4H-zinc sulfide by DFT (PBEsol) → electron effective mass 0.17 electron masses; vs observed: ZnS (phase not stated): electron mass = 0.28 m_e (300 K)
KZn4(BO3)3 in P2/c by r²SCAN+D3 → formation energy -2.13 eV per atom
triclinic tungsten trioxide, Ta atom occupying a W lattice site (TaW), site 2i at 0.25 0.53 0.72 by r²SCAN with HSE06 band edges → unpaired electrons (charge +2) 1, unpaired electrons (charge +1) 0.00, unpaired electrons (charge -1) 0.00
LiGaSe2 in Pna21, at 600 K by r2SCAN meta-GGA → cubic forces at classical thermal displacements percent of harmonic 30, four phonon percent of heat carrying phonons scattering 23, tunnelling percent of conductivity 4
Ba2Cu2ZrSe5 in C2/m by r²SCAN+rVV10 → bulk modulus 54 GPa
barium iridium oxide (Ba<sub>2</sub>IrO<sub>4</sub>) in I4/mmm, (001) facet by r2SCAN meta-GGA → work function 1.92 eV
Fm-3m Pd(100) on P4/nmm LaSF(001) by r²SCAN+rVV10 → shortest distance across 2.53 Å, interface dipole 0.482 eV
GdAu2Mg in Fm-3m, on the lattice of GdAu2Li by TASK → magnetic moment 1.85 μB per atom